With PET-OMAD-S (machine-learned potential), we obtain for Cu2HgSe3SnTe (Cm) (-1% biaxial strain in the (010) plane) a lowest zone-center optical phonon frequency (negative if imaginary) of 30.69 cm-1. Calculations on AgAs2O8Sr2 (C2/m) with DFT (r2SCAN) yield a second-order elastic constant C46 of 9.3 GPa. Calculations on C2La4Se (R-3m) with r²SCAN+rVV10 yield an interband ε_2 at 0.5 eV of 26, an interband ε_2 at 0.75 eV of 8.0, an interband ε_2 at 1 eV of 4.6, an interband ε_2 at 1.25 eV of 4.7, an interband ε_2 at 1.5 eV of 9.3 and an interband ε_2 at 2 eV of 13. With r²SCAN+U, we obtain for Na2CrTi3(PO4)6 (P1) an E_form of -2.71 eV/atom. Calculations on AlIn2Pd5 (Pbam) with DFT (r2SCAN) yield a B_0 of 152 GPa. With DFT (r2SCAN), we obtain for B3Be2KO7 (C2/c) a second-order elastic constant C44 of 34.8 GPa, a second-order elastic constant C55 of 26.4 GPa, a second-order elastic constant C66 of 67.6 GPa, a second-order elastic constant C15 of 12.5 GPa, a second-order elastic constant C25 of -12.3 GPa and a second-order elastic constant C35 of 8.6 GPa. With hybrid DFT (HSE06), we obtain for Tm on Cu's site in chalcopyrite CuGaSe2 (I-42d) (remark: further charges may be stable; 4f levels left out) a (0/+2) level relative to the valence band maximum of 1.37 eV and a (0/+2) level's depth below the conduction band minimum of 0.05 eV. With SevenNet-0 (machine-learned potential), we obtain for trimanganese silicide (Pm-3m) a lowest zone-center optical phonon frequency (negative if imaginary) of -142.0 cm-1. With r²SCAN+rVV10, we obtain for tetragonal MgGeAs2 (001) deposited on tetragonal AlInAs2 (001) [zincblende (100)] (remark: not checked against measurements) a valence band offset E_v(MgGeAs2) − E_v(AlInAs2) of 0.04 eV and a conduction band offset E_c(MgGeAs2) − E_c(AlInAs2) of 0.13 eV. Calculations on CrGe2LiO6 (C2/c) with r²SCAN + SOC yield a spin magnetisation of 0.31 T. Calculations on AsCd2Sb3Sn2 (C2) with r²SCAN+rVV10 (remark: may be too low, without LO-TO splitting) yield an upper limit of the phonon spectrum of 215 cm-1. Calculations on RhRuSnTi (F-43m) with DFT-PBEsol yield a V/N of 15.3 Å³ per atom. With DFT (r2SCAN), we obtain for RhSc6Sn2 (P-62m) an average QTAIM charge of Sc of 1.33 e, an average QTAIM charge of Rh of -3.44 e and an average QTAIM charge of Sn of -2.27 e. Calculations on Ti3B2O (C2/m) with MACE-MPA-0 (machine-learned potential) (remark: without LO-TO splitting) yield a highest optical phonon frequency at Γ of 574 cm-1. With PET-OMAD-S (machine-learned potential), we obtain for Sr3In4 (Immm) a lowest zone-center optical phonon frequency (negative if imaginary) of 42.76 cm-1. Calculations on cubic perovskite BTO with DFT (r2SCAN) yield a DOS effective mass m_d* of the conduction band of 2.6 m_e, a CB effective density of states at 300 K of 1.1e+20 per cm³, an energy difference between the first and second conduction bands of 0.00 eV, an effective mass of holes of 2.0 m_e, an effective hole mass for density of states calculations of 6.7 m_e and a VB effective density of states at 300 K of 4.3e+20 per cm³. With r²SCAN+U, we obtain for CsSr2UO5 (Immm) a V/N of 18.5 Å³ per atom. Calculations on AgF4Rb (I4/mcm) with DFT (r2SCAN) yield a m_e* (∥ ab) of 14 m_e and a m_e*[001] of 4.7 m_e. Calculations on As2Ga2Ge (R3m) with DFT (r2SCAN) yield an E_form of -0.35 eV/atom. With DFT-PBEsol, we obtain for Nb5V3 (P4/mmm) (on the lattice of V3Mo5) a refractive index at a wavelength of 193 nm of 0.978 and an imaginary refractive index (193 nm) of 2.943. With DFT (r2SCAN), we obtain for InRu2V (P4/mmm) an average QTAIM charge of Ru of -0.84 e, an average QTAIM charge of V of 1.22 e and an average QTAIM charge of In of 0.47 e. Calculations on C7H3Cl2NO (P-1) with r²SCAN+rVV10 yield an effective electron mass at 9° to the b* axis of 1.1 m_e and an electron effective mass in a direction tilted 5 degrees from the a axis of 4.5 m_e. Calculations on a Mg-for-Hf substitution paired with interstitial H (Mg_Hf–H_i) in hafnia (Pca21) with hybrid DFT (HSE06) yield a metastable (−1/0) level relative to the valence band maximum of 0.92 eV, a metastable (−1/0) level's depth below the conduction band minimum of 5.17 eV, a metastable (−2/−1) level relative to the valence band maximum of 5.84 eV, a metastable (−2/−1) level's depth below the conduction band minimum of 0.25 eV, a metastable (−3/−2) level relative to the valence band maximum of 3.20 eV and a metastable (−3/−2) level's depth below the conduction band minimum of 2.89 eV. Calculations on V2W (P-3m1) with TM yield a V/N of 14.2 Å³ per atom.